When Pd16B3 (space group C2/c, monoclinic) is calculated with DFT (r2SCAN), the mean Bader charge (Pd) is -0.09 e and the mean Bader charge (B) is 0.46 e.

We ran r²SCAN+rVV10 on Y2PdTe (space group R-3m, rhombohedral) and found that its mean Bader charge (Y) is 1.72 e, its mean Bader charge (Pd) is -2.01 e and its mean Bader charge (Te) is -1.42 e.

We ran DFT (r2SCAN) on Tb2Fe12P7 (space group Pm, monoclinic) and found that its mean Bader charge (Tb) is 1.55 e, its mean Bader charge (Fe) is 0.39 e and its mean Bader charge (P) is -1.11 e.

We ran DFT (r2SCAN) on Na2RaSn (space group Pmmn, orthorhombic) and found that its mean Bader charge (Na) is 0.71 e, its mean Bader charge (Ra) is 1.12 e and its mean Bader charge (Sn) is -2.54 e.

We ran DFT (r2SCAN) on Sr2Cu6Zn3 (space group R-3c, rhombohedral) and found that its mean Bader charge (Sr) is 1.34 e, its mean Bader charge (Cu) is -0.42 e and its mean Bader charge (Zn) is -0.06 e.

When Cr2Ni3B6 (space group Amm2, orthorhombic) is calculated with DFT (r2SCAN), the mean Bader charge (Cr) is 0.99 e, the mean Bader charge (Ni) is 0.25 e and the mean Bader charge (B) is -0.46 e.

When CmMoO4Cl (space group Pc) is calculated with DFT (r2SCAN), the mean Bader charge (Cm) is 2.23 e, the mean Bader charge (Mo) is 2.80 e, the mean Bader charge (O) is -1.07 e and the mean Bader charge (Cl) is -0.73 e.

We ran DFT (r2SCAN) on NpPd2Ge2 (space group I4/mmm, tetragonal) and found that its mean Bader charge (Np) is 1.57 e, its mean Bader charge (Pd) is -0.58 e and its mean Bader charge (Ge) is -0.21 e.

When La3As2O (space group Pnma, orthorhombic) is calculated with r²SCAN+rVV10, the mean Bader charge (La) is 1.66 e, the mean Bader charge (As) is -1.80 e and the mean Bader charge (O) is -1.37 e.

We ran DFT (r2SCAN) on Pd6Cu5As (space group Immm, orthorhombic) and found that its mean Bader charge (Pd) is -0.23 e, its mean Bader charge (Cu) is 0.24 e and its mean Bader charge (As) is 0.21 e.

We ran r²SCAN+rVV10 on Sn(OH)Br (space group C2/m) and found that its mean Bader charge (Sn) is 1.37 e, its mean Bader charge (O) is -1.29 e, its mean Bader charge (H) is 0.59 e and its mean Bader charge (Br) is -0.68 e.

We ran r²SCAN+rVV10 on PdTe2 (space group Cmce) and found that its mean Bader charge (Pd) is -0.16 e and its mean Bader charge (Te) is 0.08 e.

We ran DFT (r2SCAN) on Y11Sn10 (space group I4/mmm, tetragonal) and found that its mean Bader charge (Y) is 1.55 e and its mean Bader charge (Sn) is -1.70 e.

When Ba2Zn4InSi3 (space group P-4m2) is calculated with DFT (r2SCAN), the mean Bader charge (Ba) is 1.21 e, the mean Bader charge (Zn) is -0.01 e, the mean Bader charge (In) is -0.09 e and the mean Bader charge (Si) is -0.77 e.

We ran DFT (r2SCAN) on V8Rh (space group I4/mmm, tetragonal) and found that its mean Bader charge (V) is 0.20 e and its mean Bader charge (Rh) is -1.56 e.

We ran DFT (r2SCAN) on KLaCr2O8 (space group P21/c, monoclinic) and found that its mean Bader charge (K) is 0.90 e, its mean Bader charge (La) is 2.29 e, its mean Bader charge (Cr) is 2.19 e and its mean Bader charge (O) is -0.95 e.

When MnFe5Rh6 (space group Cmmm, orthorhombic) is calculated with DFT (r2SCAN), the mean Bader charge (Mn) is 0.80 e, the mean Bader charge (Fe) is 0.69 e and the mean Bader charge (Rh) is -0.70 e.

We ran r²SCAN+rVV10 on C32H30N6O6V2 (space group P-1, triclinic) and found that its mean Bader charge (N) is -1.26 e, its mean Bader charge (H) is 0.08 e, its mean Bader charge (V) is 2.21 e, its mean Bader charge (C) is 0.22 e and its mean Bader charge (O) is -1.01 e.

When C17H12ClNO2 (space group P-1) is calculated with r²SCAN+rVV10, the mean Bader charge (C) is 0.13 e, the mean Bader charge (H) is 0.15 e, the mean Bader charge (O) is -1.24 e, the mean Bader charge (N) is -1.36 e and the mean Bader charge (Cl) is -0.27 e.

When La6CoSn2 (space group Fm-3m, cubic) is calculated with DFT (r2SCAN), the mean Bader charge (La) is 0.90 e, the mean Bader charge (Co) is -1.51 e and the mean Bader charge (Sn) is -1.94 e.

When ScTaB4 (space group Immm) is calculated with DFT (r2SCAN), the mean Bader charge (Sc) is 1.54 e, the mean Bader charge (Ta) is 1.51 e and the mean Bader charge (B) is -0.76 e.

When LaSeS (space group P4/nmm, tetragonal) is calculated with DFT (r2SCAN), the mean Bader charge (La) is 1.89 e, the mean Bader charge (Se) is -0.60 e and the mean Bader charge (S) is -1.29 e.

We ran DFT (r2SCAN) on RhPt3Cu (space group P21/m, monoclinic) and found that its mean Bader charge (Rh) is 0.18 e, its mean Bader charge (Pt) is -0.20 e and its mean Bader charge (Cu) is 0.43 e.

When Na2Cr2TiTe6 (space group C2/m, monoclinic) is calculated with r²SCAN+rVV10, the mean Bader charge (Na) is 0.84 e, the mean Bader charge (Cr) is 1.03 e, the mean Bader charge (Ti) is 1.56 e and the mean Bader charge (Te) is -0.89 e.

We ran r²SCAN+rVV10 on TaAt4 (space group C2/m) and found that its mean Bader charge (Ta) is 1.42 e and its mean Bader charge (At) is -0.35 e.

We ran DFT (r2SCAN) on Nb7Fe3B8 (space group P6/mmm, hexagonal) and found that its mean Bader charge (Nb) is 1.28 e, its mean Bader charge (Fe) is -0.08 e and its mean Bader charge (B) is -1.09 e.

We ran DFT (r2SCAN) on Sc4Zn2InGa (space group R-3m, rhombohedral) and found that its mean Bader charge (Sc) is 1.40 e, its mean Bader charge (Zn) is -1.17 e, its mean Bader charge (In) is -1.48 e and its mean Bader charge (Ga) is -1.78 e.

When La7Ir3 (space group P63mc) is calculated with DFT (r2SCAN), the mean Bader charge (La) is 0.90 e and the mean Bader charge (Ir) is -2.10 e.

When TiMn5Rh6 (space group Cmmm) is calculated with DFT (r2SCAN), the mean Bader charge (Ti) is 1.54 e, the mean Bader charge (Mn) is 0.79 e and the mean Bader charge (Rh) is -0.92 e.

We ran DFT (r2SCAN) on CaIn2S4 (space group P4122) and found that its mean Bader charge (Ca) is 1.52 e, its mean Bader charge (In) is 1.44 e and its mean Bader charge (S) is -1.10 e.

We ran DFT (r2SCAN) on Sr2LuTaO6 (space group P21/c, monoclinic) and found that its mean Bader charge (Sr) is 1.62 e, its mean Bader charge (Lu) is 2.18 e, its mean Bader charge (Ta) is 3.00 e and its mean Bader charge (O) is -1.40 e.

We ran r²SCAN+rVV10 on CsHoCoSe3 (space group Cmcm, orthorhombic) and found that its mean Bader charge (Cs) is 0.81 e, its mean Bader charge (Ho) is 1.87 e, its mean Bader charge (Co) is 0.71 e and its mean Bader charge (Se) is -1.13 e.